DFT results

| formula | space group | case | method | remark | result | expt. |
|---|---|---|---|---|---|---|
| tetragonal YRuCuGe2 | I-4m2, No. 119 | - | r²SCAN | - | net magnetic moment 0.0 μB per atom | - |
| MnPdTe2 | R3m | - | r2SCAN+rVV10 | - | elastic constant (C11) 62.2 GPa; elastic constant (C12) 38.7 GPa; elastic constant (C13) 18.5 GPa; elastic constant (C33) 45.4 GPa; elastic constant (C44) 12.2 GPa; elastic constant (C14) -2.5 GPa | - |
| single-layer MoS2 supported on NbS2 | - | - | r2SCAN+rVV10 | - | unrelaxed work of separation 0.309 J/m²; spacing 3.266 Å; work function of the contact 6.298 eV; change of vacuum level on adding the sheet -0.347 eV | - |
| orthorhombic Mn3Fe3Ga2 | Pmmm, No. 47 | - | r2SCAN+DMFT at 600 K with a fixed double counting | - | magnetic ions' share of the states at the poorer edge of the gap by DMFT, taken as 0 if there is no gap or a wide band sets it 0.00 %; mean lasting moment of the Mn atoms by DMFT 2.67 μB | - |
| orthorhombic Sc5PdPt2 | Pbam, No. 55 | - | r²SCAN | - | plasma frequency 2.45 eV; rms Fermi velocity 2.58 ×10⁵ m/s; resistivity times mean free path 23.1 ×10⁻¹⁶ Ω m²; lowest plasma frequency 2.13 eV; highest plasma frequency 2.61 eV; resistivity times mean free path along best axis 19.5 ×10⁻¹⁶ Ω m² | - |
| orthorhombic In5MnPt6 | Immm, No. 71 | - | r2SCAN+rVV10 | - | net magnetic moment 0.4 μB per atom | - |
| HgTe0.257S0.743 | F-43m | random alloy | HSE | - | calculated band gap with spin-orbit coupling 0.04 eV; calculated gap bowing 0.49 eV | - |
| orthorhombic BaRh5P2 | Immm, No. 71 | - | r²SCAN | - | bulk modulus 146 GPa | - |
| tetragonal Sc3Ni2Ag | P4/mmm, No. 123 | - | OFR2 | - | density of states within about 0.2 eV of the Fermi level 0.713 states/eV per atom | - |
| hexagonal SrPt5 | P6/mmm, No. 191 | - | r²SCAN | - | vibrational free energy (50 K) 21 meV/atom; vibrational free energy (100 K) 14 meV/atom; vibrational free energy (200 K) -12 meV/atom; vibrational free energy (298 K) -50 meV/atom; vibrational free energy (600 K) -212 meV/atom; vibrational free energy (1000 K) -486 meV/atom | - |
| orthorhombic La4CoSn8 | Pmm2, No. 25 | - | r²SCAN | - | net magnetic moment 0.0 μB per atom | - |
| cubic Zn4SeS3 | P-43m, No. 215 | Zn-site Li (Li_Zn), in the growth limit that most favours this defect | r2SCAN with HSE06 band edges | further charges may be stable | formation energy with Fermi level at valence band top (charge +1) 1.30 eV; formation energy with Fermi level at valence band top (charge 0) 1.14 eV; formation energy with Fermi level at valence band top (charge -1) 1.50 eV | - |
| orthorhombic Mo4C15O4N3Cl8 | Amm2, No. 38 | - | r2SCAN+rVV10 | - | formation energy -0.6 eV per atom | - |
| tetragonal PtZnGe | P4/nmm, No. 129 | - | r²SCAN | - | electrons per atom (filled shells, Pt 5d) 9.1; band centre from the Fermi level (filled shells, Pt 5d) -3.93 eV; electrons per atom (filled shells, Zn 3d) 10; band centre from the Fermi level (filled shells, Zn 3d) -7.62 eV; electrons per atom (filled shells, Ge 4s) 1.6; band centre from the Fermi level (filled shells, Ge 4s) -8.48 eV | - |
| ceria (CeO2) | Fm-3m | temperature: 300 | HSE | - | lattice thermal conductivity along c at 300 K by the Boltzmann equation in HSE06 13.37 W/(m K) | thermal conductivity 11.5 W/(m K) (ceramic, 311 K, bulk density 6.20 g/cm3, not fully dense) |
| monoclinic Y2Cr4Si3C3 | C2/c, No. 15 | - | r²SCAN | - | net magnetic moment 0.0 μB per atom | - |